DFT results

| formula | symmetry | theory | result |
|---|---|---|---|
| Ba2InPaS6 (barium indium protactinium sulfide) | P21/c | r2SCAN | unit cell volume (20 atoms) 535.2 Å³ |
| Au2Cd | Immm | r2SCAN | unit cell volume 110.3 Å³; number of atoms in the cell 6 |
| RbNa3Ga4H4 (rubidium sodium gallium hydride) | Pm | PBEsol | unit cell volume (12 atoms) 234.3 Å³; volume per atom 19.52 Å³ |
| W3MoTe3Se5 | Pm | PBE+D3(BJ) | unit cell volume (12 atoms) 263.9 Å³; volume per atom 21.99 Å³ |
| Sr2LaCoO5 | C2 | r2SCAN+U | unit cell volume 517.3 Å³; number of formula units Z 4 |
| SrCa3Pd4Ag4 intermetallic | Pmm2 | PET-OMat-S (machine-learned potential) | unit cell volume (12 atoms) 254.2 Å³ |
| VPd2Zn intermetallic | P4/mmm | PET-OMat-S (machine-learned potential) | unit cell volume (4 atoms) 57.29 Å³ |
| WSi3C4 | P3m1 | PET-MAD-S 1.6 (machine-learned potential) | unit cell volume 87.12 Å³; number of formula units Z 1; volume per atom 10.89 Å³ |
| InAlPSb | Pmc21 | PET-MAD-S 1.6 (machine-learned potential) | unit cell volume (8 atoms) 218.0 Å³; volume per atom 27.25 Å³ |
| CdMgSSe | R3m | LDA | unit cell volume (hexagonal axes) 591.2 Å³; number of formula units Z 6; volume per atom 24.63 Å³ |
| TiVO4 | Pmn21 | r2SCAN | unit cell volume 131.6 Å³; number of formula units Z 2 |
| Pb2MgO2Cl2 | I4/mmm | HSE06 | unit cell volume 267.4 Å³; number of atoms in the cell 14 |